Computed values

Ca₃BO₃P (space group #194)
functional: AMSET without the carriers' screening of phonons (r2SCAN's bands fitted to HSE06's, with spin-orbit coupling)
Fröhlich scattering fraction for electrons in the impurity-free crystal at 600 K: 99 %
n-type power factor anisotropy at 600 K (AMSET, best-axis peak over worst-axis value at the same doping): 2.7
peak n-type thermoelectric power factor S²σ at 600 K along the most favorable axis, from AMSET: 7.3 μW/(cm K²)
electrical conductivity σ calculated with AMSET for 10¹⁹ cm⁻³ electron doping at 600 K: 35 S/cm
electron drift mobility μ computed using AMSET at a carrier density of 10¹⁹ cm⁻³ and 600 K: 22 cm2/V·s